{"formula": "Sr4FeRh2O9(10-10)", "sg": "No. 150", "xc": "DFT (r2SCAN)", "remark": "with the H2O split", "adsorption energy for H2O bound to a cationic metal or metalloid centre [eV]": -3.05, "CO adsorption energy minus H2O adsorption energy on a metal/metalloid cation [eV]": 2.65}
{"formula": "LiB2C2", "sg": "No. 164", "xc": "DFT (r2SCAN)", "logarithmic average phonon frequency ω_log in r2SCAN [meV]": 50.5, "λL (clean limit, r2SCAN) [nm]": 49, "clean-limit coherence length (r2SCAN) [nm]": 9, "relative width of the superconducting gap distribution on the Fermi surface (r2SCAN functional) [%]": 154, "r2SCAN-calculated λ × mean-squared phonon energy [meV²]": 5509}
{"formula": "HfZr2Ir2PdAl3", "sg": "Amm2", "xc": "DFT (r2SCAN)", "⟨q_Bader⟩(Hf) [e]": 1.71, "⟨q_Bader⟩(Zr) [e]": 1.66, "⟨q_Bader⟩(Ir) [e]": -3.09, "⟨q_Bader⟩(Pd) [e]": -3.06, "⟨q_Bader⟩(Al) [e]": 1.40}
{"formula": "K2AgF3", "sg": "No. 71", "xc": "vdW-DF3-opt1", "enthalpy of formation [eV/atom]": -2.25}
{"formula": "ordered K2Si0.5Ge0.5P2", "sg": "No. 23", "case": "under uniaxial strain of +1% in the [001] direction", "xc": "DFT-PBEsol", "calculated minimum direct band gap [eV]": 1.403}
{"formula": "WC(10-10) (P-6m2)/MgH2(100) (P42/mnm) interface", "xc": "r2SCAN+rVV10", "minimum distance across the interface d_min [Å]": 1.10, "interface dipole Δ [eV]": 2.26}
{"formula": "ScNbRu2", "sg": "No. 123", "xc": "DFT (r2SCAN)", "distance between the nearest niobium and ruthenium atoms [Å]": 2.71, "distance between the nearest scandium and ruthenium atoms [Å]": 2.79}
{"formula": "CsY2Ag3Te5", "sg": "No. 63", "xc": "hybrid DFT (HSE06)", "calculated min. direct gap [eV]": 1.85, "bandgap calculated with spin–orbit coupling (SOC) [eV]": 1.54}
{"formula": "amorphous Zr56Ti19Ta15Al10 oxide", "xc": "DFT (r2SCAN)", "remark": "a learned potential made the glass", "ε(0)": 21.401}
{"formula": "ordered BeSnAs0.5P1.5(11-1)", "sg": "No. 5", "case": "outermost layer P, subsurface Be, from the bulk band edges", "xc": "hybrid DFT (HSE06)", "surface IP [eV]": 5.40}
{"formula": "Ti2CCl2–single-layer PtS2 interface", "xc": "r2SCAN+rVV10 with HSE06 band edges", "remark": "this method failed a lab check: a barrier's change between two contacts, against spectra", "Schottky barrier height for electrons [eV]": 0.431, "Schottky barrier height for holes [eV]": 2.22}
{"formula": "VWTaC3", "sg": "No. 156", "case": "substitutional Sn impurity at the vanadium site (Sn_V), substituted fraction x = 1/4", "xc": "hybrid DFT (HSE06)", "substitutional energy [eV]": 5.41}